DFT results

compound; symmetry; method; result
gamma-CuBr; F-43m; PET-OMAD-S+D3(BJ) (machine-learned potential); "unit-cell volume (8 atoms) 168.2 Å³; volume per atom 21.02 Å³"
monoclinic InAlGa2As3Sb; Cm, No. 8; DFT (PBEsol); "cell volume V 406.6 Å³; number of atoms in the cell 16; volume per atom 25.41 Å³"
tetragonal AlGaAg2Y; P4/nmm, No. 129; PET-OMAD-S (machine-learned potential); "unit cell volume 191.2 Å³; number of formula units Z 2"
Ba4Ag4Si2Te9; Pbam; r²SCAN+rVV10; unit cell volume (38 atoms) 1206 Å³
trigonal InZnCuO3; P3m1, No. 156; r²SCAN+D3(BJ); unit cell volume (Z = 1) 66.87 Å³
orthorhombic MnEuCsO3; Cmcm, No. 63; r²SCAN+U; unit cell volume (Z = 4) 469.7 Å³
hexagonal Zr2N2Te; P63/mmc, No. 194; HSE06 hybrid DFT; unit-cell volume (10 atoms) 164.9 Å³
orthorhombic GaOBr; Pmmn, No. 59; DFT-LDA; "unit cell volume (Z = 2) 101.3 Å³; volume per atom 16.89 Å³"
NaBaZrNbO6; F-43m; DFT-LDA; unit-cell volume (40 atoms) 531.4 Å³
monoclinic Ru2Ca4O9; P21/c, No. 14; r2SCAN meta-GGA; "unit cell volume (Z = 4) 733.2 Å³; volume per atom 12.22 Å³"
MgGeO3; Cm; rigid-ion Morse (force field); unit cell volume (Z = 4) 217.6 Å³
alpha-Sr2VO4; I4/mmm; SevenNet-l3i5 (machine-learned potential); unit cell volume (14 atoms) 195.6 Å³